First-principles data

Task: estimate the HSE06+SOC result for In0.0625Al0.25Ga0.6875N/In0.125Al0.75Ga0.125N on AlN(0001).
Answer: conduction band offset ΔE<sub>c</sub> (positive if lower in the first layer) 0.368 eV, calculated bandgap of the first layer 3.553 eV and calculated bandgap of the second layer 4.123 eV

Task: estimate the HSE06+SOC result for an In<sub>0.9375</sub>Al<sub>0.0625</sub>As<sub>0.6875</sub>Sb<sub>0.3125</sub>/GaSb heterostructure, pseudomorphic on GaSb(001).
Answer: conduction band offset ΔE<sub>c</sub> (positive if lower in the first layer) 0.738 eV, valence band offset ΔE<sub>v</sub> (positive if lower in the second layer) -0.268 eV, calculated bandgap of the first layer 0.119 eV and calculated bandgap of the second layer 0.589 eV

Q: What does a dielectric-dependent hybrid+SOC give for a LaScO<sub>3</sub>/LaGa<sub>x</sub>Sc<sub>1−x</sub>O<sub>3</sub> (x = 0.75) heterostructure, pseudomorphic on LaGa<sub>0.75</sub>Sc<sub>0.25</sub>O<sub>3</sub>(001) (remark: this method failed a lab check: barrier for electrons)?
A: The conduction band offset ΔE<sub>c</sub> (positive if lower in the first layer) is 0.190 eV.

Q: What does HSE06+SOC give for an AlAs<sub>1−x</sub>Sb<sub>x</sub> (x = 0.6875)/In<sub>0.0625</sub>Al<sub>0.6875</sub>Ga<sub>0.25</sub>Sb heterostructure, pseudomorphic on GaSb(001)?
A: The conduction band offset ΔE<sub>c</sub> (positive if lower in the first layer) is 0.208 eV, the valence band offset ΔE<sub>v</sub> (positive if lower in the second layer) is -0.275 eV, the calculated bandgap of the first layer is 1.368 eV and the calculated bandgap of the second layer is 1.301 eV.

Task: estimate the HSE06+SOC result for a Zn<sub>x</sub>Cd<sub>1−x</sub>Se (x = 0.25)/MgSe<sub>1−x</sub>Te<sub>x</sub> (x = 0.5) heterostructure, pseudomorphic on Zn<sub>0.25</sub>Cd<sub>0.75</sub>Se(001).
Answer: conduction band offset ΔE<sub>c</sub> (positive if lower in the first layer) 1.33 eV, calculated bandgap of the first layer 1.54 eV and calculated bandgap of the second layer 2.73 eV

Task: estimate the HSE06+SOC result for an In<sub>0.6875</sub>Al<sub>0.3125</sub>As<sub>0.0625</sub>Sb<sub>0.9375</sub>/In<sub>x</sub>Al<sub>1−x</sub>Sb (x = 0.5) heterostructure, pseudomorphic on In<sub>0.5</sub>Al<sub>0.5</sub>Sb(001).
Answer: conduction band offset ΔE<sub>c</sub> (positive if lower in the first layer) 0.306 eV, valence band offset ΔE<sub>v</sub> (positive if lower in the second layer) 0.102 eV, calculated bandgap of the first layer 0.599 eV and calculated bandgap of the second layer 1.007 eV

Q: What does HSE06+SOC give for an AlAs/GaAs<sub>1−x</sub>P<sub>x</sub> (x = 0.0625) heterostructure, pseudomorphic on GaAs(001)?
A: The conduction band offset ΔE<sub>c</sub> (positive if lower in the first layer) is -0.048 eV, the valence band offset ΔE<sub>v</sub> (positive if lower in the second layer) is -0.569 eV, the calculated bandgap of the first layer is 1.971 eV and the calculated bandgap of the second layer is 1.354 eV.

Task: estimate the HSE06+SOC result for an In<sub>0.1875</sub>Al<sub>0.0625</sub>Ga<sub>0.75</sub>As/In<sub>0.375</sub>Ga<sub>0.625</sub>As<sub>0.375</sub>P<sub>0.625</sub> heterostructure, pseudomorphic on GaAs(001).
Answer: conduction band offset ΔE<sub>c</sub> (positive if lower in the first layer) 0.157 eV, valence band offset ΔE<sub>v</sub> (positive if lower in the second layer) 0.281 eV, calculated bandgap of the first layer 1.12 eV and calculated bandgap of the second layer 1.56 eV